{"formula": "Hg1 In8 P8 S8 Zn7", "sg": "P1, no. 1", "xc": "HSE06 hybrid DFT", "unit cell volume [Å³]": 749.4, "number of formula units Z": 1}
{"formula": "Nb1 Ru7", "sg": "Cmm2, no. 35", "xc": "PET-OMat-S (machine-learned potential)", "volume of the conventional unit cell (Z = 2) [Å³]": 228.8, "volume per atom [Å³]": 14.30}
{"formula": "PrRhSi", "sg": "P4/nmm", "xc": "PET-OMat-S (machine-learned potential)", "volume of the conventional unit cell [Å³]": 124.9, "number of atoms in the cell": 6, "volume per atom [Å³]": 20.82}
{"formula": "Ba6 C1 N2 Te1", "sg": "P-6m2, no. 187", "xc": "DFT (PBE)", "conventional cell volume (10 atoms) [Å³]": 313.7}